rhombohedral CdBr<sub>2</sub> [R-3m, no. 166] / PET-OMAD-S+D3(BJ) (machine-learned potential) / unit-cell volume (hexagonal axes, Z = 6): 482.3 Å³
orthorhombic LuWN<sub>3</sub> [Ama2, no. 40] / GGA-PBEsol / unit-cell volume: 279.8 Å³ / number of atoms in the cell: 20 / volume per atom: 13.99 Å³
cubic CuHf [Pm-3m, no. 221] / GGA-PBEsol (remark: doubtful) / conventional cell volume: 32.78 Å³ / number of formula units Z: 1 / volume per atom: 16.39 Å³
monoclinic SrPbZr<sub>3</sub>O<sub>8</sub> [Cm, no. 8] / LC-ωPBE / volume of the unit cell: 404.9 Å³ / number of atoms in the cell: 26 / volume per atom: 15.57 Å³